First-principles data

calcium peroxide (P2/c); DFT (r2SCAN); unit cell volume (12 atoms) 149.2 Å³; volume per atom 12.43 Å³
Li8S3O (Pm-3m); AM05; unit cell volume 160.8 Å³; number of atoms in the cell 12; volume per atom 13.40 Å³